First-principles data

HSE06 hybrid DFT gives beta-LaSc3(BO3)4 in R32, rhombohedral an electronic permittivity of 3.29, a refractive index of 1.81, a birefringence of 0.083, a reflectance below the gap of 0.084 and an electronic polarisability of 23.0 Å³ per formula unit. In experiments on LaSc3(BO3)4 (phase not stated), the refractive index is 1.8272 (single crystal, at 1000 nm, along y). r2SCAN meta-GGA gives LiCa2RuO6 in P2_1/c, monoclinic a density of states within about 0.4 eV of the Fermi level of 0.336 states/eV per atom, a spin polarisation near the Fermi level of 82.02 % and a largest spin moment on one atom of 0.630 μB. HSE06 hybrid DFT gives Pr2PuN4 in Pbam, orthorhombic (remark: 4f levels left out) a calculated band gap of 1.88 eV. r2SCAN+rVV10 gives CdI2-type PdTe2 a free path beyond which half of the heat is carried at 300 K by the Boltzmann equation in r2SCAN of 22.4 nm and a share of the heat-carrying phonons' scattering that is by four-phonon collisions at 300 K by the Boltzmann equation in r2SCAN of 12.3 %. DD-RSH-CAM gives Mo on Zr's site in ZrO2 in P42/nmc a zero phonon line (hole capture at charge 0) of 3.38 eV, a relaxation energy (hole capture at charge 0) of 1.40 eV, a mean phonon energy (hole capture at charge 0) of 63 meV, a lower bound on the Huang Rhys factor (hole capture at charge 0) of 22.3, a classical barrier to nonradiative capture (hole capture at charge 0) of 0.70 eV and an emission peak if radiative (hole capture at charge 0) of 1.98 eV. r2SCAN meta-GGA gives Gd2Ge2O7 in P4_12_12, tetragonal a gap slope with pressure of 30.0 meV/GPa, a calculated gap slope with log volume of -4.28 eV, a calculated least direct gap slope with log volume of -4.28 eV, a log moment slope with log volume of 0.02 and a hydrostatic bulk modulus of 143 GPa. r2SCAN shifted to the HSE06 gap predicts that LaAg5S4 in C2/m, monoclinic has a calculated onset above band gap of 0.07 eV, an onset of direct absorption at 10 per μm of 2.61 eV, a direct absorption at 589 nm of 7.0 per μm and an efficiency of an ideal solar cell 0.5 μm thick by direct absorption of 29.9 %. r2SCAN meta-GGA predicts that carbon substituted for germanium or silicon at the interface of Si0.5Ge0.5 grown on Si(001) (1.69×10¹⁴/cm²) (remark: the alloy is an ordered stand-in) has an energy relative to the main interface site (in place of Si, in the interior of Si0.5Ge0.5) of 0.23 eV and an energy relative to the main interface site (in place of Ge, in the interior of Si0.5Ge0.5) of 0.21 eV. PET-OMat-S (machine-learned potential) gives SrRuSn3 in I4mm, tetragonal (remark: without LO-TO splitting) a top optical phonon of 219 cm⁻¹. r2SCAN meta-GGA gives Ca2Cu3Si5 in Ibam, orthorhombic a plasma frequency of 3.92 eV, a rms Fermi velocity of 6.60 ×10⁵ m/s, a resistivity times mean free path of 23.9 ×10⁻¹⁶ Ω m², a lowest plasma frequency of 1.61 eV, a highest plasma frequency of 5.27 eV and a resistivity times mean free path along best axis of 14.2 ×10⁻¹⁶ Ω m². r2SCAN+rVV10 predicts that BiCrTe2 in R-3m, rhombohedral has a sizes of spin moments (with spin-orbit coupling, Cr) of 3.03 μB. r2SCAN meta-GGA predicts that Ba2Pd3 in Cmce, orthorhombic has a states at the Fermi level per eV per atom of its element (Ba 5d) of 0.25 and a states at the Fermi level per eV per atom of its element (Pd 4d) of 0.066.